First-principles data

SnGe2SiO8 (P3)
functional: PBE
cell volume V: 227.1 Å³
number of atoms in the cell: 12